DFT results

Formula  Space group  System  Functional  Remark  Result  measured
Cs2Li2GeCl6  No. 12  -  r2SCAN+rVV10  -  energy above hull 84 meV/atom; cohesive energy 3.36 eV/atom; density 2.98 g/cm³  -
ordered CuIn0.5Al0.5Se1.5S0.5  No. 1  n-type conduction  r2SCAN+SOC  The undoped crystal's own electrons and holes change the coefficient by 10 μV/K or more up to 10¹⁸ per cm³ at 900 K, and the second set's often at heavier doping and lower temperature too. Those values hang on the gap, and on giving electrons and holes the same relaxation time. r2SCAN usually makes a gap too narrow. HSE06 gives these bands a gap of 1.55 eV  Seebeck coefficient at 600 K (doping 1e+18 per cm³) -332 μV/K; Seebeck coefficient at 600 K (doping 1e+19 per cm³) -155 μV/K; Seebeck coefficient at 600 K (doping 1e+20 per cm³) -53 μV/K  -
La3Ni2Rh6Pt  No. 166  -  r2SCAN meta-GGA  -  permittivity at 633 nm (ε1) -9.7; permittivity at 633 nm (ε2) 28  -
CaMg2  No. 139  -  r2SCAN meta-GGA  -  nearest neighbours (Mg–Mg) 3.09 Å; nearest neighbours (Ca–Mg) 3.46 Å  -
Tl2SnTe5  No. 140  -  r2SCAN+rVV10  -  shear modulus 13.6 GPa; Young's modulus 34.8 GPa; Poisson ratio 0.28; density 7.25 g/cm³; hydrostatic bulk modulus 25.9 GPa; universal anisotropy index 0.61  density = 7.4 g/cm³ (tetragonal, X-ray density)
LiAg3Ir2O6  No. 12  -  HSE06 hybrid DFT  -  calculated least direct gap 0.90 eV  -
LiNi2P2(001) surface  No. 139  treated as non-magnetic  r2SCAN meta-GGA  -  surface energy 1.02 J/m2  -
TiCo2Ga5  I4/mmm  -  r2SCAN meta-GGA  -  shear modulus 76.1 GPa; Young's modulus 192 GPa; Poisson ratio 0.26; density 7.86 g/cm³; hydrostatic bulk modulus 133 GPa; universal anisotropy index 0.12  -
Fm-3m Cs2TeCl6(110) on Immm RbO(001)  -  -  r2SCAN+rVV10  -  work of separation 0.30 J/m²; shortest distance across 3.12 Å; interface dipole 3.75 eV  -
a-Sc0.6Zr0.4O1.7/SiGe heterojunction  -  -  r2SCAN with hybrid band edges  a learned potential made the glass; this method failed its lab check  electron barrier 1.908 eV; hole barrier 2.847 eV  -
zinc fluorozirconate  No. 148  +1.6% [0001] uniaxial strain, lateral dimensions fixed  DFT (PBEsol)  -  energy relative to the unstrained cell 0.897 meV/atom; uniaxial stress, positive in tension 1.341 GPa  -
Cs3Cd(NO3)I4  No. 62  -  r2SCAN+rVV10 shifted to the HSE06 gap  -  refractive index at long wavelengths 1.82; electronic permittivity 3.30; refractive index at 589 nm 1.86; birefringence at long wavelengths 0.056; birefringence at 589 nm 0.062; Abbe number 24  -